Simulation summary

Calculations on Zn2InGaO5 in P63/mmc, No. 194 (T/K = 600) with DFT (r2SCAN) yield a κL ∥ a (within one 100 nm grain) of 8.1 W/(m K), a lattice contribution to the thermal conductivity along b within one grain of size 100 nm of 8.1 W/(m K) and a lattice thermal conductivity κL of an individual 100 nm crystallite along the c axis of 3.1 W/(m K). Calculations on SrGe2O5 in P-1, No. 2 (T/K = 300) with DFT (r2SCAN) yield a κL ∥ a (within one 100 nm grain) of 3.2 W/(m K), a lattice contribution to the thermal conductivity along b within one grain of size 100 nm of 3.6 W/(m K) and a lattice thermal conductivity κL of an individual 100 nm crystallite along the c axis of 3.8 W/(m K). Calculations on LiMgAsO4 in Pnma, No. 62 (T/K = 300) with DFT (r2SCAN) yield a κL ∥ a (within one 100 nm grain) of 2.0 W/(m K), a lattice contribution to the thermal conductivity along b within one grain of size 100 nm of 3.1 W/(m K) and a lattice thermal conductivity κL of an individual 100 nm crystallite along the c axis of 2.9 W/(m K). Calculations on Ce2N2Se in P-3m1 (at 300 K) with DFT (r2SCAN) yield a κL ∥ a (within one 100 nm grain) of 9.0 W/(m K), a lattice contribution to the thermal conductivity along b within one grain of size 100 nm of 9.0 W/(m K) and a lattice thermal conductivity κL of an individual 100 nm crystallite along the c axis of 5.3 W/(m K). Calculations on Y3SbO7 in P-1, No. 2 (T/K = 300) with DFT (r2SCAN) yield a κL ∥ a (within one 100 nm grain) of 2.9 W/(m K), a lattice contribution to the thermal conductivity along b within one grain of size 100 nm of 2.7 W/(m K) and a lattice thermal conductivity κL of an individual 100 nm crystallite along the c axis of 3.2 W/(m K). Calculations on BaTb2S4 in Pnma, No. 62 (T/K = 300) with r²SCAN+rVV10 yield a κL ∥ a (within one 100 nm grain) of 1.5 W/(m K), a lattice contribution to the thermal conductivity along b within one grain of size 100 nm of 3.6 W/(m K) and a lattice thermal conductivity κL of an individual 100 nm crystallite along the c axis of 1.7 W/(m K). Calculations on LiCoPO4 in C2/c, No. 15 (T/K = 300) with r²SCAN+U yield a κL ∥ a (within one 100 nm grain) of 5.7 W/(m K), a lattice contribution to the thermal conductivity along b within one grain of size 100 nm of 4.9 W/(m K) and a lattice thermal conductivity κL of an individual 100 nm crystallite along the c axis of 5.5 W/(m K). Calculations on Li2CoSnS4 in Pc, No. 7 (T/K = 300) with DFT (r2SCAN) yield a κL ∥ a (within one 100 nm grain) of 4.8 W/(m K), a lattice contribution to the thermal conductivity along b within one grain of size 100 nm of 4.0 W/(m K) and a lattice thermal conductivity κL of an individual 100 nm crystallite along the c axis of 4.2 W/(m K). With DFT (r2SCAN), we obtain for Sm3NiAlS7 in P63, No. 173 (T/K = 600) a κL ∥ a (within one 100 nm grain) of 0.73 W/(m K), a lattice contribution to the thermal conductivity along b within one grain of size 100 nm of 0.73 W/(m K) and a lattice thermal conductivity κL of an individual 100 nm crystallite along the c axis of 1.1 W/(m K). With DFT (r2SCAN), we obtain for BaTi2O5 in Pnma (at 600 K) a κL ∥ a (within one 100 nm grain) of 1.5 W/(m K), a lattice contribution to the thermal conductivity along b within one grain of size 100 nm of 2.7 W/(m K) and a lattice thermal conductivity κL of an individual 100 nm crystallite along the c axis of 2.0 W/(m K). Calculations on Mg2InMoO6 in P1, No. 1 (T/K = 600) with r²SCAN+U yield a κL ∥ a (within one 100 nm grain) of 2.6 W/(m K), a lattice contribution to the thermal conductivity along b within one grain of size 100 nm of 2.7 W/(m K) and a lattice thermal conductivity κL of an individual 100 nm crystallite along the c axis of 2.6 W/(m K). Calculations on KCoO2 in P4/nmm, No. 129 (T/K = 300) with r²SCAN+U yield a κL ∥ a (within one 100 nm grain) of 7.8 W/(m K), a lattice contribution to the thermal conductivity along b within one grain of size 100 nm of 7.8 W/(m K) and a lattice thermal conductivity κL of an individual 100 nm crystallite along the c axis of 3.5 W/(m K). With r²SCAN+U, we obtain for GaSnMoO6 in P42nm, No. 102 (T/K = 300) a κL ∥ a (within one 100 nm grain) of 8.6 W/(m K), a lattice contribution to the thermal conductivity along b within one grain of size 100 nm of 8.6 W/(m K) and a lattice thermal conductivity κL of an individual 100 nm crystallite along the c axis of 9.2 W/(m K). With r²SCAN+U, we obtain for MgVSi2O6 in C2/c, No. 15 (T/K = 300) a κL ∥ a (within one 100 nm grain) of 5.5 W/(m K), a lattice contribution to the thermal conductivity along b within one grain of size 100 nm of 4.7 W/(m K) and a lattice thermal conductivity κL of an individual 100 nm crystallite along the c axis of 8.7 W/(m K). With DFT (r2SCAN), we obtain for Mg2Pd3O8 in C2/m (at 300 K) a κL ∥ a (within one 100 nm grain) of 6.1 W/(m K), a lattice contribution to the thermal conductivity along b within one grain of size 100 nm of 18 W/(m K) and a lattice thermal conductivity κL of an individual 100 nm crystallite along the c axis of 18 W/(m K). Calculations on Ni2MnGeO6 in R3, No. 146 (T/K = 300) with r²SCAN+U yield a κL ∥ a (within one 100 nm grain) of 9.5 W/(m K), a lattice contribution to the thermal conductivity along b within one grain of size 100 nm of 9.5 W/(m K) and a lattice thermal conductivity κL of an individual 100 nm crystallite along the c axis of 9.1 W/(m K).